First-principles data

We ran HSE06 on Al3NP2 [Imm2, no. 44] (under an applied pressure of 5 GPa) and found that its computed minimum vertical band gap is 0.900 eV.
When antifluorite Sr2Si is calculated with HSE06, the computed bandgap energy is 0.8 eV.
We ran r2SCAN on Mn12Zn4CN3 [P4/mmm, no. 123] and found that its magnetization M is 0.7 Bohr magnetons per atom.
When a cubic MgO(100)/tetragonal LaOF(001) junction is calculated with r2SCAN+rVV10, the work of interfacial separation is 0.785 J/m², the shortest distance across the interface is 2.03 Å and the interface dipole is -0.592 eV.
We ran r2SCAN with HSE06 band edges on Co_i in beta-Ga2O3 [C2/m, no. 12] (remark: further charges may be stable) and found that its E(4+/3+) - E_VBM is 0.81 eV, its E_CBM - E(4+/3+) is 3.37 eV, its E(3+/2+) - E_VBM is 1.60 eV, its E_CBM - E(3+/2+) is 2.58 eV, its E(2+/+) - E_VBM is 2.66 eV and its E_CBM - E(2+/+) is 1.52 eV.
We ran HSE06 on the Mg_Zr–Nb_Zr complex in baddeleyite (ZrO2) (remark: the host may rearrange around Mg_Zr–Nb_Zr(+2); the host may rearrange around Mg_Zr–Nb_Zr(+1)) and found that its E(2+/+) - E_VBM is 0.54 eV and its E_CBM - E(2+/+) is 4.67 eV.
When Y4AsBi3 [Cmmm, no. 65] is calculated with mBEEF, the DOS within ~0.4 eV of EF is 0.145 states/eV per atom.
We ran r2SCAN on Ni2IrInB [P4/mmm, no. 123] (remark: metallic, and in good metals electrons carry most of the heat) and found that its carrier thermal conductivity LσT at 300 K calculated with PBEsol is 17 W m⁻¹ K⁻¹, its longitudinal wave speed cL is 4.92 km s⁻¹, its speed of sound (transverse waves) is 2.29 km s⁻¹, its vm is 2.58 km s⁻¹, its θD is 330 K and its minimal lattice thermal conductivity (k_min) is 0.97 W m⁻¹ K⁻¹.
We ran PET-OMAD-S (machine-learned potential) on PbSn2Se2Te [P3m1] and found that its volume is 29 Å³/atom.
When Sn2TeS6 [P-31m] is calculated with HSE06, the computed Eg^dir is 1.98 eV, the computed electronic band gap Eg with SOC included is 1.36 eV and the computed SOC-corrected minimum direct gap is 1.80 eV.
When Rb4CdV5O15Cl [P4] is calculated with r2SCAN (remark: signs depend on the cell's orientation), the piezoelectric modulus e14 is -0.09 C m⁻², the piezoelectric modulus e15 is -0.05 C m⁻², the piezoelectric modulus e31 is 0.05 C m⁻² and the piezoelectric modulus e33 is -0.54 C m⁻².
When DyHoCBr2 [P3m1] is calculated with r2SCAN+rVV10, the effective mass of electrons in the (001) plane is 0.34 mₑ and the me* along c is 2.4 mₑ.
When a-Ti–Ba–Nb–O (18.8 at.% Ti, 8.4 at.% Ba, 7.7 at.% Nb and 65.2 at.% O) is calculated with r2SCAN+rVV10 (remark: a learned potential made the glass), the dens. is 4.486 g/cm^3, the elastic modulus (E) is 75.547 GPa, the mean coordination of the cations is 6.217, the average distance between bonded atoms is 2.222 Å and the E_form is -3.257 eV per atom.
We ran HSE06 on La2NiOsO6 [R-3, no. 148] and found that its computed Eg^dir is 1.96 eV.
We ran r2SCAN+U+rVV10 on BiI3-type FeCl3 (calculated at 600 K) and found that its 100 × F_cubic/F_harmonic at classical thermal displacements is 26, its four-phonon scattering as a percentage of all scattering of heat-carrying phonons is 19 and its 100 × κC/(κP + κC) is 15.
When CaHfIrO6 [P-31c, no. 163] is calculated with r2SCAN, the bulk modulus is 107 GPa.
We ran r2SCAN shifted to the HSE06 gap on PbCu2TeO6 [P1] and found that its RI at 589 nm (vibration direction 22° from b) is 2.20, its principal index of refraction at λ = 589 nm with vibration direction 27° from c is 2.31 and its principal refractive index at 589 nm (43° from a) is 2.52.
As measured, CuCl (F-43m) has a hole mass of 2.01 m_e (from emission band temperature shift, exciton-electron collision emission). When CuCl [Pa-3, no. 205] is calculated with r2SCAN, the conduction-band density-of-states effective mass is 0.28 mₑ, the CB effective density of states at 300 K is 3.7e+18 cm⁻³, the ΔE to next CB is 2.72 eV, the mh* is 3.2 mₑ, the m*_DOS,h is 7.6 mₑ and the valence band effective density of states Nv at 300 K is 5.2e+20 cm⁻³.
We ran r2SCAN on HfMn2Al10 [Cmcm, no. 63] and found that its computed electronic band gap Eg with SOC included is 0.00 eV.
We ran r2SCAN on Pd6ZnSb [P4/mmm, no. 123] and found that its electronic DOS at the Fermi energy is 0.64 per eV per atom.
When KYCoCl6 [P312, no. 149] is calculated with PET-OMat-S (machine-learned potential), the lowest zone-centre optic mode frequency (negative when imaginary) is 51.06 cm-1.
We ran PBEsol on ThCu4Au [F-43m] and found that its heat of formation is -0.3 eV per atom.
We ran r2SCAN on SnO2 [Pnma, no. 62] and found that its nearest-neighbour Sn–O distance is 2.05 Å.
We ran r2SCAN with HSE06 band edges on C vacancy in Sr3Co(CN)3 [P63/m] (in the growth that favours it most) and found that its formation energy (charge +2, Fermi level at VBM) is 0.87 eV, its formation energy (charge +1, Fermi level at VBM) is 0.50 eV, its formation energy (charge 0, Fermi level at VBM) is 0.98 eV, its formation energy (charge -1, Fermi level at VBM) is 1.82 eV and its formation energy (charge -2, Fermi level at VBM) is 3.34 eV.
When As_Se in sphalerite ZnSe is calculated with HSE06 (remark: further charges may be stable), the PL FWHM (300 K, electron capture, initial charge 0) is 0.34 eV.
We ran PET-OMat-S (machine-learned potential) on TaPd2Ni [P4/mmm, no. 123] (-2.4% isotropic strain within the (001) plane) and found that its volume is 14 Å³/atom.
When W substituting for Pd in TiPd2 [I4/mmm] (1 in 18) is calculated with MACE-MPA-0 (machine-learned potential), the substitution energy is 1.9 eV.
We ran r2SCAN on delafossite CuInO2 [R-3m, no. 166] and found that its first-order pressure coefficient of the electronic gap is 25.9 meV/GPa, its computed bandgap volume deformation potential αV is -3.45 eV, its computed volume deformation potential of the minimum direct band gap is -4.01 eV and its hydrostatic bulk modulus is 133 GPa.
When a dilute Al solute in Mo9Se11 [P63/m, no. 176] is calculated with r2SCAN (remark: it replaces Mo; with a chemical potential of 0.0 eV for the replaced atom), the solution energy referenced to the solute's elemental chemical potential is 0.16 eV.
We ran r2SCAN+U on UPuO4 [R-3m, no. 166] and found that its magnitude of the spin contribution to the uranium magnetic moment in the presence of SOC is 1.50 μB, its magnitude of the spin contribution to the plutonium magnetic moment in the presence of SOC is 3.62 μB and its total spin magnetization with SOC is 5.73 μB per formula unit.
When hcp Ir is calculated with r2SCAN, the avg. Bader charge (Ir) is 0.00 e.
When TiZnGa2 [C2/m, no. 12] is calculated with r2SCAN, the volume is 15 Å³/atom.